At the PBEsol+DMFT level, Co<sub>4</sub>Ni [I4/m] shows a Sommerfeld coefficient γ of 65.65 mJ/(mol K²). At the PBEsol+DMFT level, Al<sub>2</sub>Fe<sub>3</sub>Ge [P-3m1] shows a Sommerfeld coefficient γ of 23.766 mJ/(mol K²). According to PBEsol+DMFT, Cu<sub>2</sub>O<sub>5</sub>Sr<sub>2</sub> [Pbam] (-2% uniaxial strain along [001]) has a Sommerfeld coefficient γ of 1.899 mJ/(mol K²). According to PBEsol+DMFT, Rh<sub>2</sub>SnY [I4/mmm] (+4.5% shear strain between [110] and [001]) has a Sommerfeld coefficient γ of 3.776 mJ/(mol K²). At the PBEsol+DMFT level, AuNTi<sub>3</sub> [Pm-3m] (+2% biaxial strain in the (001) plane) shows a Sommerfeld coefficient γ of 23.490 mJ/(mol K²). At the PBEsol+DMFT level, CuGd<sub>2</sub>O<sub>4</sub> [I4/mmm] (at 2 GPa) shows a Sommerfeld coefficient γ of 3.339 mJ/(mol K²). At the PBEsol+DMFT level, a (001)-oriented C<sub>3</sub>Cr<sub>2</sub>Hf<sub>2</sub> surface [C2/m] (4.8 Å film) shows a Sommerfeld coefficient γ of 24.507 mJ/(mol K²). According to PBEsol+DMFT, ordered NiWSi<sub>1.5</sub>Ge<sub>0.5</sub> [P4mm] (+4.5% shear strain between [100] and [001]) has a Sommerfeld coefficient γ of 7.056 mJ/(mol K²). At the PBEsol+DMFT level, Sc3NiZn2 [P4/mmm] shows a Sommerfeld coefficient γ of 11.202 mJ/(mol K²). According to PBEsol+DMFT, CHf<sub>3</sub>N<sub>2</sub>Ti<sub>3</sub> [P31m] has a Sommerfeld coefficient γ of 27.441 mJ/(mol K²). At the PBEsol+DMFT level, Sc5Ir4Pd [P4/mmm] shows a Sommerfeld coefficient γ of 6.47 mJ/(mol K²). According to PBEsol+DMFT, AuNiSrZn<sub>2</sub> [Cmcm] has a Sommerfeld coefficient γ of 6.720 mJ/(mol K²). At the PBEsol+DMFT level, HfMoN<sub>3</sub>W [Imm2] (at 5 GPa) shows a Sommerfeld coefficient γ of 8.034 mJ/(mol K²). At the PBEsol+DMFT level, CoIn<sub>5</sub>La [P4/mmm] shows a Sommerfeld coefficient γ of 7.217 mJ/(mol K²). At the PBEsol+DMFT level, ordered TiIn<sub>0.5</sub>Al<sub>0.5</sub> [P4/mmm] shows a Sommerfeld coefficient γ of 6.504 mJ/(mol K²). According to PBEsol+DMFT, body-centered cubic V (+2.25% uniaxial strain along [111], other dimensions held) has a Sommerfeld coefficient γ of 5.849 mJ/(mol K²). Measurements on unstrained V (Im-3m) find a Sommerfeld coefficient of 9.26 mJ/(mol K²) (low-temperature calorimetry). At the PBEsol+DMFT level, YNbSi [P4/nmm] shows a Sommerfeld coefficient γ of 10.755 mJ/(mol K²). At the PBEsol+DMFT level, Co<sub>4</sub>NiPt [P6/mmm] shows a Sommerfeld coefficient γ of 193.80 mJ/(mol K²). At the PBEsol+DMFT level, a (100)-oriented CaNi<sub>4</sub>Sb<sub>2</sub> surface [I4/mcm] (7.6 Å film) shows a Sommerfeld coefficient γ of 24.864 mJ/(mol K²). At the PBEsol+DMFT level, GaInNb [Cmcm] shows a Sommerfeld coefficient γ of 2.763 mJ/(mol K²). According to PBEsol+DMFT, FeHfMgSc [P4mm] has a Sommerfeld coefficient γ of 9.592 mJ/(mol K²). According to PBEsol+DMFT, CoHfNiSi<sub>3</sub> [R3m] (+1.5% biaxial strain in the (0001) plane) has a Sommerfeld coefficient γ of 5.196 mJ/(mol K²). At the PBEsol+DMFT level, FeTi<sub>4</sub>Zn [P4/mmm] shows a Sommerfeld coefficient γ of 10.740 mJ/(mol K²). According to PBEsol+DMFT, STi<sub>2</sub> [P6<sub>3</sub>/mmc] has a Sommerfeld coefficient γ of 5.382 mJ/(mol K²). According to PBEsol+DMFT, a (11-20)-oriented C<sub>3</sub>NTi<sub>2</sub>V<sub>2</sub> surface [R-3m] (4.4 Å film) has a Sommerfeld coefficient γ of 14.568 mJ/(mol K²). According to PBEsol+DMFT, In<sub>2</sub>Ni<sub>2</sub>Sb [P-3m1] has a Sommerfeld coefficient γ of 7.640 mJ/(mol K²). At the PBEsol+DMFT level, Co<sub>7</sub>Cu [P-6m2] shows a Sommerfeld coefficient γ of 139.84 mJ/(mol K²). At the PBEsol+DMFT level, Al<sub>8</sub>CoFe<sub>2</sub>Mn [P4/mmm] (1 + 1 superlattice) shows a Sommerfeld coefficient γ of 49.75 mJ/(mol K²). According to PBEsol+DMFT, the (110) surface of Zr2Ni2GeSb [I-42d] (8.4 Å film) has a Sommerfeld coefficient γ of 10.194 mJ/(mol K²). At the PBEsol+DMFT level, ordered ScZr<sub>0.5</sub>Ti<sub>0.5</sub>Ag<sub>4</sub> [I4/mmm] shows a Sommerfeld coefficient γ of 20.742 mJ/(mol K²). According to PBEsol+DMFT, inverse Heusler Co<sub>2</sub>GaNi has a Sommerfeld coefficient γ of 27.164 mJ/(mol K²). At the PBEsol+DMFT level, CsSe<sub>2</sub>Ti [C2/c] (-2% biaxial strain in the (100) plane) shows a Sommerfeld coefficient γ of 22.436 mJ/(mol K²).